[DFT-r2SCAN] Li2AgPuCl6 [R3]: nearest neighbours (Li–Cl) = 2.48 Å, nearest neighbours (Ag–Cl) = 2.66 Å, nearest neighbours (Pu–Cl) = 2.72 Å
[DFT-r2SCAN] MnPdCuAu [I-4m2]: bulk modulus = 151 GPa
[r²SCAN+U] InV3O9 [C2/c]: energy of formation = -2.25 eV per atom
[r²SCAN+U] La2FeInO6 [P21/c]: mean electron mass = 26.00 electron masses
[DFT-r2SCAN] Cs3Ag2AcF9 [P-3m1]: electrons per atom (filled shells, Cs 5p) = 5.9, band centre from the Fermi level (filled shells, Cs 5p) = -7.50 eV, electrons per atom (filled shells, Ag 4d) = 9.6, band centre from the Fermi level (filled shells, Ag 4d) = -2.20 eV, electrons per atom (filled shells, Ac 6d) = 0.9, band centre from the Fermi level (filled shells, Ac 6d) = -4.64 eV
[r²SCAN+rVV10] Ba2Rh3PdBi4 [P-4m2]: absorption of a small sphere in water (400 to 700 nm) = 25 μm²/μm³, absorption of a small sphere in water (700 to 1350 nm) = 7.9 μm²/μm³
[r²SCAN+rVV10] tantalum pentachloride (TaCl5) [C2/m]: mean Bader charge (Ta) = 2.58 e, mean Bader charge (Cl) = -0.52 e
[r²SCAN with HSE06 band edges] La6MoO12 [R-3], Mo on La's site, in the growth that favours it most (remark: further charges may be stable): formation energy with Fermi level at valence band top (charge +3) = -6.83 eV, formation energy with Fermi level at valence band top (charge +2) = -3.98 eV